DFT results

With r2SCAN+rVV10, we obtain for Tl2HgAuCl6 in C2/m, #12 a mean Bader basin volume (Tl) of 31.4 Å³, a mean Bader basin volume (Hg) of 22.7 Å³, a mean Bader basin volume (Au) of 20.4 Å³ and a mean Bader basin volume (Cl) of 28.7 Å³.
With r2SCAN+U, we obtain for Cs2MnO4 in Pnma, #62 a mean Bader basin volume (Cs) of 34.4 Å³, a mean Bader basin volume (Mn) of 7.3 Å³ and a mean Bader basin volume (O) of 17.9 Å³.